{"formula": "KLaZr2O6", "sg": "C2/m", "xc": "r2SCAN", "volume of the conventional unit cell (20 atoms) [Å³]": 380.1}